{"compound": "orthorhombic I", "method": "LDA", "unit cell volume (8 atoms) [Å³]": 295.0, "volume per atom [Å³]": 36.87}